Calculated properties

Crystal & Space group & Theory & Result \\
\hline
orthorhombic rubidium telluride Rb$_2$Te$_2$ & No. 65 & r2SCAN+rVV10 & unit-cell volume 312.6 Å³; number of formula units Z 2 \\
orthorhombic vanadium niobium nitride VNbN$_2$ & No. 25 & TM & unit-cell volume 38.93 Å³; number of formula units Z 1 \\
monoclinic S2 Se1 Te1 Zn4 & No. 8 & LDA & unit-cell volume 344.5 Å³; number of formula units Z 2 \\
tetragonal intermetallic RhCu & No. 99 & BLYP & unit-cell volume 83.76 Å³; number of atoms in the cell 6 \\
tetragonal calcium copper zinc germanide CaCuZnGe$_2$ & No. 119 & r²SCAN & unit-cell volume (Z = 2) 180.2 Å³ \\
KTbCr2O8 & P212121 & r²SCAN & unit-cell volume 706.1 Å³; number of formula units Z 4 \\
monoclinic Al1 Be1 N1 O3 Si1 & No. 11 & r²SCAN & unit-cell volume 138.9 Å³; number of formula units Z 2 \\
rhombohedral beryllium lead arsenide BePbAs$_2$ & No. 160 & PET-OMAD-S (machine-learned potential) & unit-cell volume (hexagonal axes, Z = 3) 276.1 Å³ \\
monoclinic lanthanum palladium phosphide La$_3$Pd$_7$P$_4$ & No. 12 & r²SCAN & unit-cell volume (28 atoms) 520.8 Å³; volume per atom 18.60 Å³ \\
trigonal barium molybdenum bismuth oxide BaMoBiO$_6$ & No. 149 & PBEsol & unit-cell volume (Z = 1) 148.4 Å³; volume per atom 16.49 Å³ \\
tetragonal mercury gallium aluminum selenide HgGaAlSe$_4$ & No. 82 & PET-OMAD-S+D3(BJ) (machine-learned potential) & unit-cell volume 337.0 Å³; number of formula units Z 2 \\
tetragonal barium lutetium copper oxide Ba$_2$LuCuO$_4$ & No. 123 & r²SCAN & unit-cell volume 147.6 Å³; number of atoms in the cell 8 \\
cubic intermetallic CaLi$_2$In & No. 225 & r²SCAN & unit-cell volume 353.2 Å³; number of formula units Z 4 \\
tetragonal Cu1 In1 Si1 Te4 & No. 82 & B3LYP & unit-cell volume (Z = 2) 478.3 Å³ \\
triclinic Be6 Mg2 Se5 Te3 & No. 1 & r2SCAN+rVV10 & unit-cell volume 338.4 Å³; number of formula units Z 1 \\
cubic intermetallic Ti$_2$WPd & No. 225 & PBEsol & unit-cell volume (16 atoms) 242.2 Å³ \\
orthorhombic indium gallium oxide InGaO$_3$ & No. 62 & r2SCAN+rVV10 & unit-cell volume 209.7 Å³; number of atoms in the cell 20 \\
monoclinic potassium lanthanum niobium oxide KLa$_2$NbO$_6$ & No. 12 & r²SCAN & unit-cell volume 631.2 Å³; number of atoms in the cell 40; volume per atom 15.78 Å³ \\
rhombohedral intermetallic Mo$_2$Ru$_4$CuAl & No. 166 & MACE-MPA-0 (machine-learned potential) & unit-cell volume (hexagonal axes, 24 atoms) 338.0 Å³ \\
tetragonal intermetallic InBi & No. 129 & r2SCAN+D3(BJ) & unit-cell volume (Z = 2) 122.2 Å³ \\
rhombohedral intermetallic ScZrFe$_3$Ru & No. 160 & PBEsol & unit-cell volume (hexagonal axes, 18 atoms) 256.0 Å³ \\
hexagonal scandium aluminum carbide ScAl$_3$C$_3$ & No. 194 & LDA & unit-cell volume 155.3 Å³; number of formula units Z 2 \\
monoclinic intermetallic Ti$_4$Nb$_2$Mn & No. 12 & r²SCAN & unit-cell volume 229.0 Å³; number of atoms in the cell 14 \\
orthorhombic hafnium rhenium boride HfRe$_2$B & No. 62 & r²SCAN & unit-cell volume (16 atoms) 219.0 Å³ \\
SrP6 & Fddd & PBEsol & unit-cell volume (Z = 8) 1105 Å³ \\
monoclinic Mo1 O7 Si1 Zn2 & No. 8 & MACE-MPA-0 (machine-learned potential) & unit-cell volume 279.9 Å³; number of atoms in the cell 22 \\
orthorhombic In2 Mg1 N4 Si1 & No. 31 & r²SCAN & unit-cell volume 207.0 Å³; number of formula units Z 2; volume per atom 12.94 Å³ \\
W3MoSe6Te2 & Pm & PBE+D3(BJ) & unit-cell volume 252.1 Å³; number of formula units Z 1 \\
triclinic titanium tin fluoride TiSn$_3$F$_{12}$ & No. 2 & r²SCAN & unit-cell volume (16 atoms) 244.0 Å³ \\
tetragonal intermetallic Co$_3$PtAl$_4$ & No. 123 & r²SCAN & unit-cell volume (8 atoms) 98.32 Å³ \\
orthorhombic potassium uranium selenide KU$_2$Se$_6$ & No. 71 & r2SCAN+rVV10 & unit-cell volume 488.0 Å³; number of formula units Z 2; volume per atom 27.11 Å³ \\
monoclinic intermetallic Ir$_3$CuAl$_4$ & No. 10 & r²SCAN & unit-cell volume (8 atoms) 108.8 Å³ \\